Measurements on unstrained HfN (cubic, Fm-3m) find a resistivity of 33 μΩ cm (298 K). With r2SCAN meta-GGA, we obtain for delta-HfN (uniaxially strained by +1.6% along [111]) a resistivity at 300 K of 16.3 μΩ cm.
With HSE06 hybrid DFT, we obtain for LiBaTmCl₆ in P3̄1c (remark: 4f levels left out) a calculated band gap of 6.93 eV.